{"formula": "MgFeCo2C", "sg": "C2/m, no. 12", "xc": "r²SCAN", "energy above hull (E_hull) [meV/atom]": 164, "cohesive energy of the solid [eV atom⁻¹]": 4.61, "electronic density of states at the Fermi level N(E_F) [per eV per atom]": 0.33, "bare electronic specific heat coefficient γ [mJ/(mol K²)]": 3.85, "crystal density [g/cm^3]": 6.16}
{"formula": "Ca3ZnIn12", "sg": "P4/mmm, no. 123", "xc": "r²SCAN", "cohesive energy of the solid [eV atom⁻¹]": 2.56, "electronic density of states at the Fermi level N(E_F) [per eV per atom]": 0.38, "bare electronic specific heat coefficient γ [mJ/(mol K²)]": 14.6, "crystal density [g/cm^3]": 6.44}
{"formula": "TaNbRu", "sg": "Fmm2", "xc": "PBEsol+DMFT", "electronic heat capacity coefficient [mJ/(mol K²)]": 8.631}
{"formula": "NbPtS3Se", "sg": "P3m1, no. 156", "xc": "PBEsol+DMFT", "electronic heat capacity coefficient [mJ/(mol K²)]": 6.702}